DFT results

Hartree-Fock gives the rubidium sodium magnesium phosphide RbNaMg2P2 (P4mm) a GH of 16.38 GPa, a Young's modulus (Voigt–Reuss–Hill average) of 39.77 GPa, a C11 of 78.73 GPa and a C12 of 3.20 GPa.
r2SCAN meta-GGA predicts that S4 Sb1 Sc6 (Cmcm) has a bare Drude plasma energy of 2.41 eV, a smallest eigenvalue of the unscreened plasma frequency tensor of 1.96 eV, a ħω of the lowest plasmon of 18.53 eV, a plasmonic quality factor −ε1/ε2 at 633 nm of 0.85, a total solar absorptance of an opaque surface of 42 % and a visible light transmission (VLT) through a 10 nm film of 51 %.
HSE06 hybrid DFT predicts that Mg3Cd5S6Se2 (Cm) has a theoretical maximum gap around the Fermi energy of 2.457 eV and a theoretical HOMO-LUMO energy gap ΔEHL of 2.457 eV.
r²SCAN+rVV10 predicts that P1 S4 Sn1 Tl1 (Pna2_1) has a second-order elastic constant C11 of 36.4 GPa, a second-order elastic constant C12 of 26.0 GPa, a second-order elastic constant C13 of 10.1 GPa, a second-order elastic constant C22 of 37.4 GPa, a second-order elastic constant C23 of 11.5 GPa and a second-order elastic constant C33 of 46.6 GPa.
r²SCAN+rVV10 gives the manganese rhodium germanide Mn2RhGe (P4/mmm) a theoretical electronic band gap of 0.00 eV.
DFT (PBEsol) gives Ru3PtPdNi7 intermetallic (Pmmm) (lattice fixed to that of Fe3PtPdNi7) a mean nearest-neighbor separation of 2.470 Å and an average of the 12 shortest interatomic distances from the Ru site of 2.534 Å.
HSE06 hybrid DFT gives the yttrium hafnium zirconium nitride YHf2ZrN4 (Imma) a theoretical electronic band gap of 0.00 eV.
r²SCAN+rVV10 predicts that C14H10CdN6Zn (Cccm) has a valence-band separation Ev1 − Ev2 of 0.00 eV.
RPA+ on HSE06's orbitals gives interstitial Mn (Mn_i) diffusion in AlN (aluminium nitride) (2+ charge state, unpaired electrons: 5) (remark: r2SCAN's value in the smaller cell, where this and the later corrections are taken, differs from the larger cell's by 0.20 eV; this method missed its lab check) a diffusion barrier in the (0 0 1) plane of 1.33 eV.
r2SCAN meta-GGA gives Ca3RhSn intermetallic (Fmmm) a K0 of 44 GPa.
HSE06 hybrid DFT predicts that the rubidium gold silicide Rb3AuSi4 (Pmmn) has a theoretical electronic band gap of 1.31 eV.
r2SCAN meta-GGA gives Zr2Zn intermetallic (I4/mmm) a crystal density of 6.72 g/cm3, a cohesive energy (E_coh) of 4.48 eV per atom and an electronic density of states at the Fermi level N(EF) of 0.945 per eV per atom.
r²SCAN+U predicts that V6O7F5 (C2) has a volume of 10.7 A^3/atom.
r²SCAN shifted to the HSE06 gap gives the lithium silver strontium fluoride Li4Ag3SrF12 (Im-3) a refractive index n (λ → ∞) of 1.66, a high-frequency relative permittivity of 2.76, a real refractive index (589 nm) of 1.70, an Abbe number of 25, a photon energy hν at the 1 per micron onset of direct absorption of 3.68 eV and a theoretical excess of the optical onset over the energy gap of 0.53 eV.
r²SCAN with HSE06 band edges gives interstitial Sr in SrWO4 (P4/nbm) (remark: further charges may be stable) a trap level Et − Ev (+/2+) of 3.63 eV and a trap depth Ec − Et (+/2+) of 1.71 eV.
As measured, Ba (bcc, Im-3m) has a work function of 2.52 eV. r2SCAN meta-GGA predicts that the (100) elemental barium-I surface (top layer half a layer of Ba, then Ba) has an E_vac − EF of 2.33 eV.
DD-r²SCANH gives Ca2 Cl3 I1 (Cm) a theoretical minimum direct band gap of 6.987 eV.
r²SCAN, for one domain at 0 K gives the zinc zirconium titanium nitride Zn8Zr7TiN16 (Pm) an unsigned longitudinal piezoelectric modulus d in the c direction of 35.8 pC/N.
r²SCAN+U gives V(PO4)F (vanadium fluorophosphate) (C2/c) a max. phonon frequency of 1176 cm^-1, a mean phonon frequency of 479 cm^-1, a TD derived from the average phonon frequency of 918 K, a largest phonon band gap of 242 cm^-1, a zero-point vibrational energy of 89.0 meV per atom and a specific heat capacity at constant volume cV (T = 298 K) of 0.701 J/(g K).
In experiments on BeSiN2 (wurtzite, P63mc), the density is 3.24 g/cm³ (calculated from lattice parameters, X-ray). HSE06 hybrid DFT predicts that BeSiN2 (beryllium silicon nitride) (R32) has a theoretical minimum direct band gap of 5.02 eV, a crystal density of 2.68 g/cm3 and a formation energy ΔEcp relative to the most competing phases of 147 meV per atom.
Boltzmann equation in r²SCAN+U predicts that the scandium vanadium oxide ScV2O6 (Cm) has a coherence fraction κC/κL at 300 K (r2SCAN+U, BTE) of 15.94 % and a r2SCAN+U average phonon linewidth-to-frequency ratio at 300 K of 4.2 %.
N12 gives Al6 As7 B1 (R3m) a theoretical electronic band gap of 0.44 eV.
DFT (PBEsol) gives the lanthanum palladium oxide La4PdO7 (C2/m) (uniaxial ε_[100] = -4.5%, ε⊥ = 0) an electron effective mass m* of 0.46 mₑ.
r2SCAN meta-GGA predicts that a (210) slab of ThP2O7 (thorium diphosphate) (Pa-3) (top layer half a layer of ThO, then O) has an outward relaxation of surface Th atoms relative to the slab center of -0.54 Å and an outward relaxation of surface O atoms relative to the slab center of -0.20 Å.